{"formula": "CsRu2As2", "sg": "I4/mmm, #139", "xc": "DFT (r2SCAN)", "remark": "metallic, and in good metals electrons carry most of the heat", "electronic thermal conductivity by Wiedemann Franz at 300 K [W/(m K)]": 23, "bulk over shear modulus": 1.85, "longitudinal sound speed [km/s]": 3.36, "transverse sound speed [km/s]": 1.88, "mean sound speed [km/s]": 2.09, "Debye temperature [K]": 215, "minimum lattice thermal conductivity [W/(m K)]": 0.47}
{"formula": "CaNiSn", "sg": "P4/nmm, #129", "case": "uniaxial strain ε = +1% along [001]", "xc": "HLE17", "density of states within about 0.2 eV of the Fermi level [states/eV per atom]": 0.731}
{"formula": "C14H4Se12", "sg": "P21", "xc": "r²SCAN+D3(BJ)", "volume [Å³ per atom]": 17.9}
{"formula": "CaCe(AsO4)2", "sg": "I-4m2", "xc": "hybrid DFT (HSE06)", "calculated least direct gap [eV]": 3.38, "calculated band gap with spin-orbit coupling [eV]": 3.20}
{"formula": "SrCa(CO3)2", "sg": "Pmc2_1, #26", "case": "free carriers (electrons)", "xc": "HSE06 + spin-orbit coupling", "Seebeck coefficient at 900 K (doping 1e+18 per cm³) [μV/K]": -666, "Seebeck coefficient at 900 K (doping 1e+19 per cm³) [μV/K]": -468, "Seebeck coefficient at 900 K (doping 1e+20 per cm³) [μV/K]": -276, "Seebeck coefficient at 900 K (doping 1e+21 per cm³) [μV/K]": -119}
{"formula": "aluminate sodalite Sr4Al6WO16", "sg": "I-43m, #217", "xc": "DFT (r2SCAN)", "mean Bader basin volume (Sr) [Å³]": 18.7, "mean Bader basin volume (Al) [Å³]": 3.5, "mean Bader basin volume (W) [Å³]": 12.3, "mean Bader basin volume (O) [Å³]": 19.8}
{"formula": "CaGa2Sb2O7", "sg": "R32", "xc": "DFT (r2SCAN)", "mean Bader charge (Ca) [e]": 1.69, "mean Bader charge (Ga) [e]": 1.93, "mean Bader charge (Sb) [e]": 1.87, "mean Bader charge (O) [e]": -1.33}
{"formula": "Ba2Sr6PdPt", "sg": "Fm-3m, #225", "xc": "DFT (r2SCAN)", "bulk modulus [GPa]": 20}
{"formula": "BaSrPtAg", "sg": "F-43m, #216", "xc": "DFT (r2SCAN)", "mean Bader basin volume (Ba) [Å³]": 26.1, "mean Bader basin volume (Sr) [Å³]": 20.0, "mean Bader basin volume (Pt) [Å³]": 36.8, "mean Bader basin volume (Ag) [Å³]": 31.0}
{"formula": "C18H11N3O2", "sg": "P1, #1", "xc": "r²SCAN+rVV10 shifted to the HSE06 gap", "calculated onset above band gap [eV]": 0.00, "onset of direct absorption at 10 per μm [eV]": 2.12, "efficiency of an ideal solar cell 0.5 μm thick by direct absorption [%]": 20.9}
{"formula": "Ti4AuC2As", "sg": "P-6m2, #187", "case": "uniaxial strain ε = +3% along [11-20]", "xc": "SOGGA11", "density of states within about 0.2 eV of the Fermi level [states/eV per atom]": 0.734, "energy relative to the unstrained cell [meV/atom]": 5.686, "uniaxial stress, positive in tension [GPa]": 4.663}
{"formula": "Hf3TiC4", "sg": "Pm-3m, #221", "xc": "DFT (r2SCAN)", "formation energy [eV per atom]": -1.01}
{"formula": "ZnBe2Cl6", "sg": "C2/c", "xc": "DFT (r2SCAN)", "hole mass (at 9° from the normal to the bc plane) [m_e]": 2.0, "hole mass (along b) [m_e]": 9.9, "hole mass (at 9° from c) [m_e]": 12}
{"formula": "Ta2Pt3S8", "sg": "Pbam, #55", "case": "at 600 kelvin", "xc": "DFT (r2SCAN)", "median speed (heat carriers along the best direction) [km/s]": 2.1, "median lifetime (heat carriers along the best direction) [ps]": 13}
{"formula": "amorphous Ge5Se63Te32", "xc": "r²SCAN+rVV10", "remark": "a learned potential made the glass", "density [g/cm³]": 4.81}
{"formula": "Pb5SeS4", "sg": "I4/mmm, #139", "xc": "r²SCAN+rVV10", "nearest neighbours (Pb–S) [Å]": 2.95, "nearest neighbours (Pb–Se) [Å]": 2.99}
{"formula": "VRhCoPd", "sg": "Pmmm, #47", "xc": "MACE-MPA-0 (machine-learned potential)", "formation energy [eV per atom]": -0.20}
{"formula": "PdCo8", "sg": "I4/mmm, #139", "case": "ε_biax = +3% in the (001) plane, all other strains zero", "xc": "DFT-PBEsol", "calculated band gap [eV]": 0.00}
{"formula": "LiNiIn2", "sg": "Fm-3m", "case": "(331) surface, no spin", "xc": "r²SCAN+rVV10", "surface energy [J/m²]": 1.03}
{"formula": "BaLa2In2S7", "sg": "Pbam", "xc": "BLYP", "formation energy [eV per atom]": -1.58}
{"formula": "Na2N", "sg": "I4/mmm, #139", "xc": "r²SCAN+rVV10, harmonic", "lowest optical phonon at Γ (negative if imaginary) by r2SCAN [cm⁻¹]": 35, "highest phonon at Γ without the LO shift by r2SCAN [cm⁻¹]": 1751, "lowest phonon among the waves that double the cell (negative if imaginary) by r2SCAN [cm⁻¹]": -42, "frequency of the most imaginary phonon by r2SCAN with dispersion forces (negative, or 0 if there is none) [cm⁻¹]": -42, "top of the phonon spectrum by r2SCAN [cm⁻¹]": 1752}
{"formula": "CH3Br", "sg": "Cmc2_1, #36", "xc": "r²SCAN+rVV10", "field gradient Vzz (C) [×10²¹ V/m²]": 5.02, "field gradient's asymmetry (C)": 0.00, "field gradient Vzz (Br) [×10²¹ V/m²]": 71.6, "field gradient's asymmetry (Br)": 0.01, "quadrupole coupling size (Br) [MHz]": 534, "highest NQR line (Br) [MHz]": 267}
{"formula": "Nb2CuCS2", "sg": "P3m1, #156", "case": "(11-20)-oriented surface, thickness t = 6.6 Å", "xc": "DFT-PBEsol", "density of states within about 0.2 eV of the Fermi level [states/eV per atom]": 0.335}
{"formula": "RbLiO", "sg": "Pnma", "xc": "DFT (r2SCAN)", "bulk modulus [GPa]": 35}